DFT results

At the r2SCAN+rVV10 level, cubic BaRh$_4$Sb$_{12}$ (space group Im$\bar{3}$, cubic) shows an E$_{hull}$ of 12 meV per atom, a cohesive energy per atom of 4.01 eV atom⁻¹, an electronic density of states at the Fermi level N(E$_F$) of 0.46 per eV per atom, a γ$_{bare}$ of 18.5 mJ/(mol K²), a crystal density of 8.10 g/cm3 and a ΔH$_f$ (incl. SOC) of -0.531 eV atom⁻¹.

At the DFT-r2SCAN level, monoclinic RhIr$_5$B$_4$ (space group C2/m, monoclinic) shows an E$_{hull}$ of 6 meV per atom, a cohesive energy per atom of 6.84 eV atom⁻¹, an electronic density of states at the Fermi level N(E$_F$) of 0.33 per eV per atom, a γ$_{bare}$ of 7.8 mJ/(mol K²), a crystal density of 15.77 g/cm3 and a ΔH$_f$ (incl. SOC) of -0.244 eV atom⁻¹.